Calculated properties

According to r²SCAN+rVV10, Ba₂PbTe₃ [No. 71] has an electron density of states mass of 1.1 m_e, an effective density of conduction states at 300 K of 3e+19 per cm³, a distance to the next conduction band of 1.43 eV, a hole mass of 0.85 m_e, a hole density of states mass of 2.0 m_e and an effective density of valence states at 300 K of 7.1e+19 per cm³. At the r²SCAN shifted to the HSE06 gap level, CePdF₆ [No. 163] shows a refractive index at long wavelengths of 1.75, an electronic permittivity of 3.07, a refractive index at 589 nm of 1.85, a birefringence at long wavelengths of 0.091, a birefringence at 589 nm of 0.123 and a Abbe number of 7.7.